{"formula": "monoclinic PbBaSr2S4", "sg": "P2/m", "xc": "DFT (PBEsol)", "conventional cell volume (Z = 1) [Å³]": 221.6}
{"formula": "trigonal SnHfSSe3", "sg": "P3m1", "xc": "r2SCAN+rVV10", "unit-cell volume [Å³]": 149.4, "number of atoms in the cell": 6}
{"formula": "TaNb4Ge3", "sg": "I4/mcm", "xc": "r2SCAN+D3(BJ)", "unit cell volume [Å³]": 525.2, "number of formula units Z": 4, "volume per atom [Å³]": 16.41}
{"formula": "orthorhombic GaCo2YC", "sg": "Cmcm", "xc": "r2SCAN meta-GGA", "unit cell volume (20 atoms) [Å³]": 273.6}
{"formula": "triclinic Nb5TaZr2O12", "sg": "P1", "xc": "DFT (PBEsol)", "unit cell volume [Å³]": 276.2, "number of formula units Z": 1, "volume per atom [Å³]": 13.81}
{"formula": "triclinic SbI3Cl3F5", "sg": "P1", "xc": "PBE+D3(BJ)", "cell volume V [Å³]": 324.0, "number of formula units Z": 1}
{"formula": "rhombohedral Zn3CdS3Se", "sg": "R3m", "xc": "r2SCAN+rVV10", "conventional cell volume (hexagonal axes, 24 atoms) [Å³]": 514.9}
{"formula": "rhombohedral Ga3Ni4Mn", "sg": "R-3m", "xc": "PET-OMat-S (machine-learned potential)", "unit-cell volume (hexagonal axes) [Å³]": 294.9, "number of atoms in the cell": 24}
{"formula": "NaMgZnBO3Br2", "sg": "R3", "xc": "HSE06 hybrid DFT", "volume of the unit cell (hexagonal axes) [Å³]": 579.1, "number of formula units Z": 3, "volume per atom [Å³]": 21.45}
{"formula": "tetragonal InCu5Ge", "sg": "P4/mmm", "xc": "DFT (PBEsol)", "cell volume V (Z = 1) [Å³]": 98.17}
{"formula": "orthorhombic In2Te3", "sg": "Cmc21", "xc": "BEEF-vdW", "unit cell volume [Å³]": 742.2, "number of atoms in the cell": 20, "volume per atom [Å³]": 37.11}
{"formula": "orthorhombic AlInPSb", "sg": "Pmm2", "xc": "PET-MAD-S 1.6 (machine-learned potential)", "unit cell volume [Å³]": 108.9, "number of formula units Z": 1}